Computed values

Compound  Symmetry  System  Functional  Remark  Result
orthorhombic O5SiW(101)  Pnma, No. 62  -  DFT-r2SCAN  -  surface energy γ 1.16 J/m²
triclinic Li8NbO6  P-1, No. 2  -  DFT-r2SCAN  -  frequency-pressure slope of the highest phonon mode 6.5 cm-1/GPa; mode Grüneisen parameter of the highest-frequency phonon 1.00; smallest Gruneisen parameter of phonon modes at 50 cm-1 and above 0.38; bulk modulus of elasticity 105 GPa
Ca2Pd3Ga4  Fmmm  -  DFT-r2SCAN  -  unscreened Drude plasma frequency ħω_p 4.58 eV; minimum Drude plasma frequency over polarization directions 3.24 eV; lowest plasmon energy ħω_pl 12.16 eV; LSPR quality factor −ε′/ε″ (λ = 633 nm) 0.81; solar absorptance αs (opaque) 31 %; daylight transmittance of a 10 nm film 30 %
rhombohedral MgO3Pt  R3c, No. 161  -  DFT-r2SCAN  -  largest electro-optic tensor element rij 1.84 pm/V; maximum n³r 46.7 pm/V; largest electro-optic n³r normalised to the permittivity along the field 3.77 pm/V
CsBiMgTe3  P21/m  -  r²SCAN shifted to the HSE06 gap + spin-orbit coupling  -  zero-frequency electronic refractive index 2.99; electronic contribution to the dielectric constant 8.95; RI at 589 nm 3.09; long-wavelength Δn 0.506; Δn(589 nm) 0.782; E_onset (direct absorption, α = 1/μm) 1.43 eV
monoclinic Cd3F6S2Sn  C2/m, No. 12  -  DFT-r2SCAN  -  energy above the ground-state hull 53 meV/atom; cohesion energy 3.45 eV per atom; crystal density 5.13 g/cm³; E_form (SOC) -1.978 eV per atom
P63/mmc Na3As(10-10) on R3m GeTe(11-20), fit 2  -  -  r²SCAN+rVV10  -  ideal work of separation 0.508 J/m²; minimum interfacial distance 2.33 Å; potential step due to the interface dipole -1.69 eV
monoclinic Al3Au8Y3  C2/m, No. 12  -  DFT-r2SCAN  -  hyperbolic spectral bandwidth Δ(ħω) 0.00 eV; average interband dielectric loss factor ε″ over the 800–2500 nm band 49
aluminum silicon lanthanum oxide glass (Si/(Al+Si+La) = 0.34, La/(Al+Si+La) = 0.29)  -  -  r²SCAN+rVV10  a learned potential made the glass  mass per unit volume 4.062 g/cm³; Young's modulus 89.204 GPa; avg. CN of cations 5.083; mean bond length 2.050 Å; energy of formation ΔEf -3.325 eV per atom
monoclinic Ag2La3Pd4  C2/m, No. 12  -  DFT-r2SCAN  -  ε″ (interband, 3 eV) 13; ε″ (interband, 5 eV) 5.9
rhombohedral barium cyanamide  R-3c, No. 167  -  r²SCAN+rVV10  -  net magnetization 0.00 Bohr magnetons per atom
orthorhombic CaO8TeZr2  Cmmm, No. 65  point defect F_O, site 4i at 0 0.32 0, in the growth that favours it most  r²SCAN with HSE06 band edges  -  ΔHf (EF = E_VBM + Eg/2) 0.18 eV
rhombohedral BiCZr2  R-3m, No. 166  -  DFT-r2SCAN  -  unscreened Drude plasma frequency ħω_p 5.46 eV; minimum Drude plasma frequency over polarization directions 3.00 eV; lowest plasmon energy ħω_pl 16.99 eV; solar absorptance αs (opaque) 41 %; daylight transmittance of a 10 nm film 25 %; hyperbolic spectral bandwidth Δ(ħω) 0.00 eV
orthorhombic Ba2Sn3  Cmce, No. 64  -  DFT-r2SCAN  -  bulk modulus K 34 GPa
Hf3IrHg2Al3  P-62m  at 12 GPa  LAK  -  density of states within about 0.2 eV of the Fermi energy 0.276 states/eV per atom
orthorhombic Pt2Rh(110)  Immm, No. 71  -  DFT-r2SCAN  -  surface energy γ 1.85 J/m²